DFT results

orthorhombic S1 Se2 Sr3 (space group Immm), hole-type charge carriers by r2SCAN with spin–orbit coupling -> maximum S²σ/τ at 300 K 6.5 ×10¹⁰ W/(m K² s), maximum S²σ/τ at 600 K 20 ×10¹⁰ W/(m K² s), maximum S²σ/τ at 900 K 38 ×10¹⁰ W/(m K² s)
rhombohedral Ag1 F6 Li1 Pb2 (space group R-3) by r2SCAN -> Vzz at the Li nucleus 0.066 ×10²¹ V/m², asymmetry parameter of the electric field gradient at Li 0.00, absolute value of the nuclear quadrupole coupling constant of lithium 0.064 MHz, highest pure quadrupole resonance frequency of lithium 0.032 MHz, Vzz at the Ag nucleus 11.3 ×10²¹ V/m², asymmetry parameter of the electric field gradient at Ag 0.00